DFT results

thallium silver copper fluoride TlAgCu₂F₈ (space group I422) by r²SCAN+U => nearest neighbours (Cu–F) 1.90 Å, nearest neighbours (Tl–F) 2.27 Å, nearest neighbours (Ag–F) 2.48 Å
strontium nickel germanide Sr₂Ni₅Ge₄ (space group C2/m) by r²SCAN => bulk modulus 68 GPa
cadmium zinc beryllium telluride Cd₂ZnBe₇Te₁₀ (space group P4̄m2) by r²SCAN+rVV10 => shear modulus 30 GPa, Young's modulus 77 GPa
X2-scandium oxyorthosilicate, neutral He at an interstitial site (Heᵢ), simulation box of 32 atoms by GW (G0W0 from PBEsol) => calculated widest gap near the Fermi level 7.098 eV, calculated gap between filled and empty levels 7.098 eV